tetragonal F4 Hg1 Mg1 in P4/mmm, No. 123
functional: DFT-PBEsol
cell volume V: 72.73 Å³
number of atoms in the cell: 6

tetragonal Ag1 Co1 Ti4 in P4/mmm, No. 123
functional: DFT-PBEsol
volume of the unit cell (Z = 1): 91.35 Å³

SrPbHf2S4O2 in Imm2
functional: DFT-r2SCAN
volume of the conventional unit cell: 414.2 Å³
number of formula units Z: 2

AlYO3 in P3m1
functional: DFT-r2SCAN
volume of the conventional unit cell: 60.93 Å³
number of formula units Z: 1

γ-titanium aluminide
functional: DFT-PBEsol
unit cell volume (Z = 1): 31.53 Å³

monoclinic Ag1 Al2 Cu1 in P2/m, No. 10
functional: DFT-PBE
unit-cell volume: 61.40 Å³
number of atoms in the cell: 4

cubic Cu1 In1 Pt1 Sc1 in F-43m, No. 216
functional: vdW-DF3-opt1
unit cell volume: 266.8 Å³
number of atoms in the cell: 16

rhombohedral Co3 Pt1 Sc4 in R-3m, No. 166
functional: DFT-r2SCAN
unit cell volume (hexagonal axes, 24 atoms): 387.6 Å³
volume per atom: 16.15 Å³

monoclinic Hf2 Mo1 in C2/m, No. 12
functional: DFT-r2SCAN
unit cell volume (Z = 4): 235.9 Å³

C3Si5 in Pm
functional: DFT-PBE
cell volume (Z = 1): 102.7 Å³

Ti3W2VN6 in Amm2
functional: DFT-r2SCAN
unit cell volume: 229.3 Å³
number of formula units Z: 2

tetragonal Cd1 Se2 Zn1 in P-4m2, No. 115
functional: PET-OMAD-S (machine-learned potential)
unit cell volume: 100.5 Å³
number of formula units Z: 1

tetragonal Ca1 Ge2 N4 Zn1 in I-4, No. 82
functional: DFT-r2SCAN
volume of the unit cell: 199.4 Å³
number of atoms in the cell: 16

MgPd6Sb in P4/mmm
functional: DFT-r2SCAN
cell volume V (Z = 1): 125.4 Å³
volume per atom: 15.68 Å³

CsInW2O8 in P-3m1
functional: SevenNet-l3i5 (machine-learned potential)
unit cell volume: 264.9 Å³
number of atoms in the cell: 12

tetragonal Cs2 F6 Mg1 Mn1 in P4/mmm, No. 123
functional: PBEsol+U
cell volume: 152.9 Å³
number of atoms in the cell: 10